First-principles data

With r2SCAN+D3(BJ)-ATM, we obtain for Ta₂ScLaO₈ in Cm (remark: doubtful: it includes the strain energy of another functional's geometry) a formation energy of -3.4 eV atom⁻¹. With r2SCAN meta-GGA, we obtain for InAcO3 in Pnma a formation energy of -2.8 eV atom⁻¹. With r2SCAN meta-GGA, we obtain for PtC₂N₂ in Amm2 a formation energy of 0.2 eV atom⁻¹. With r2SCAN meta-GGA, we obtain for Ta₂BaKS₆ in P3̄ a formation energy of -1.6 eV atom⁻¹. Calculations on TiBeO₃ in C2/m with r2SCAN meta-GGA yield a formation energy of -3.1 eV atom⁻¹. Calculations on In₂ZnPd₃Zr₂ in P4̄m2 with r2SCAN meta-GGA yield a formation energy of -0.6 eV atom⁻¹. With r2SCAN meta-GGA, we obtain for InF3 in Pm-3m a formation energy of -2.8 eV atom⁻¹. Measurements on InF3 (R-3c) find a formation enthalpy of -1189.9 kJ/mol, or -3.0831 eV/atom (298 K). Calculations on V₂Ag₇O₂Cl₉ in Immm with r2SCAN+U+rVV10 yield a formation energy of -1.0 eV atom⁻¹. With r2SCAN meta-GGA, we obtain for CoThBN in P4/nmm a formation energy of -1.1 eV atom⁻¹. Calculations on EuB₂O₃F₂ in P3̄ with r2SCAN meta-GGA yield a formation energy of -3.1 eV atom⁻¹. With r2SCAN meta-GGA, we obtain for InTl₃Ca₂ in P3̄m1 a formation energy of -0.4 eV atom⁻¹. With r2SCAN+rVV10, we obtain for CsMgInSb2 in I-4m2 a formation energy of -0.6 eV atom⁻¹. Calculations on orthorhombic SnCdO₃ with r2SCAN+rVV10 yield a formation energy of -1.7 eV atom⁻¹. With DFT (PBEsol), we obtain for AgGaSSe in Pm a formation energy of -0.3 eV atom⁻¹. With HSE06 hybrid DFT, we obtain for Ti₂GeO₆ in C2 a formation energy of -2.6 eV atom⁻¹. Calculations on Sn₃Pt₂IrY₃ in P6̄2m with r2SCAN meta-GGA yield a formation energy of -1.1 eV atom⁻¹. Calculations on half-Heusler PbAuEr with r2SCAN meta-GGA yield a formation energy of -0.8 eV atom⁻¹. With rSCAN, we obtain for Rh₃LiNa₂O₆ in C2/m (remark: doubtful: it includes the strain energy of another functional's geometry) a formation energy of -1.4 eV atom⁻¹. Calculations on Sn₂ZnSm in P4/nmm with r2SCAN meta-GGA yield a formation energy of -0.5 eV atom⁻¹. Calculations on CuYSrS₃ in Cmcm with HSE06 hybrid DFT yield a formation energy of -1.9 eV atom⁻¹. With DFT (PBEsol), we obtain for MoTiN₂ in P6̄m2 a formation energy of -1.1 eV atom⁻¹. With r2SCAN meta-GGA, we obtain for Al₂Ru₃Ce in P3̄m1 a formation energy of -0.6 eV atom⁻¹. Calculations on Th2SiGe in Pmc21 with r2SCAN meta-GGA yield a formation energy of -0.8 eV atom⁻¹. Calculations on half-Heusler LuPtSb in F-43m with LAK yield a formation energy of -1.3 eV atom⁻¹.